| crystal | space group | method | result |
|---|---|---|---|
| AgTaWO6 | Pna21 | HSE | unit cell volume 555.1 Å³; number of atoms in the cell 36 |
| MnNiS2 | R-3m, #166 | MACE-MPA-0 (machine-learned potential) | unit cell volume (hexagonal axes) 178.2 Å³; number of formula units Z 3 |